Q: What does r2SCAN+U give for triclinic Er8Mn7O24 (space group No. 2)?
A: The crystal density is 8.17 g cm⁻³, the energy relative to competing phases is 36 meV/atom and the electronic DOS g(EF) is 0.06 per eV per atom.

Task: estimate the N12 result for trigonal In3BN3P (space group No. 156) (+1% (11-20) biaxial strain).
Answer: frequency of the lowest Γ-point optical mode (negative values denote imaginary frequencies) 59.61 1/cm

Q: What does r2SCAN+rVV10 with HSE06 band edges give for Ho2O3 (110) (Ia-3) on top of GeTe (110) (Fm-3m) (remark: 4f levels left out)?
A: The VBM of the film relative to the substrate is -2.89 eV and the CBM of the film relative to the substrate is 2.36 eV.

Q: What does CAM-B3LYP give for stannite-type Cu2CdGeTe4 (under +3% shear between [110] and [001])?
A: The calculated band gap is 2.85 eV.

Task: estimate the r2SCAN+U+rVV10 result for monoclinic BaMnCl5 (space group No. 9).
Answer: mean atoms-in-molecules (AIM) basin volume for Ba 26.9 Å^3, mean atoms-in-molecules (AIM) basin volume for Mn 9.9 Å^3 and mean atoms-in-molecules (AIM) basin volume for Cl 27.4 Å^3

Task: estimate the r2SCAN+rVV10 result for C15H15BrN4 (space group P21/m).
Answer: me* 6.40 m_e

Task: estimate the r2SCAN+rVV10 result for orthorhombic NaPaPuS4 (space group No. 74).
Answer: calculated lowest direct bandgap 0.13 eV and calculated band gap with SOC 0.09 eV

Task: estimate the r2SCAN result for orthorhombic V2Rh3Ir3 (space group No. 47).
Answer: DOS at EF with SOC 0.46 per eV per atom and SOC-corrected cohesive energy 6.01 eV/atom

Q: What does PET-OMAD-S (machine-learned potential) give for a Hf-for-Zr substitution (site 1 of 2) in hexagonal Zr4C2TeSe (space group No. 187) (1-in-16 replacement)?
A: The energy of substitution is 0.15 eV.

Task: estimate the PBEsol result for an In-for-Sn substitution in tetragonal PdNi2Sn (space group No. 123) (25% In substitution).
Answer: electronic density of states near the Fermi level (within about 0.4 eV) 0.928 states/eV per atom

Q: What does r2SCAN give for monoclinic ScW2Mo8 (space group No. 12)?
A: The mean atoms-in-molecules (AIM) basin volume for Sc is 10.1 Å^3, the mean atoms-in-molecules (AIM) basin volume for W is 16.6 Å^3 and the mean atoms-in-molecules (AIM) basin volume for Mo is 16.6 Å^3.

Q: What does r2SCAN+U give for monoclinic Li4MnSiO6 (space group No. 5)?
A: The formation energy per atom is -2.47 eV/atom.

Q: What does r2SCAN give for monoclinic Cs2UO2F4 (space group No. 12)?
A: The U–O nearest-neighbor distance is 1.82 Å, the U–F nearest-neighbor distance is 2.20 Å and the Cs–F nearest-neighbor distance is 3.06 Å.

Q: What does r2SCAN give for monoclinic Sc6PdAs2Se3 (space group No. 12)?
A: The V/N is 20.4 Å³/atom.

Q: What does Boltzmann equation in r2SCAN give for tetragonal NiNbO4 (space group No. 109)?
A: The off-diagonal fraction κOD/κL at room temperature (BTE, r2SCAN) is 9.97 % and the mode-averaged phonon linewidth normalized by frequency at room temperature with the r2SCAN meta-GGA is 3.2 %.

Q: What does HSE06 give for Cs2RbMoBr6 (space group Fm-3m)?
A: The max. abs. magnetic moment per Mo atom (within atomic spheres) is 2.23 Bohr magnetons.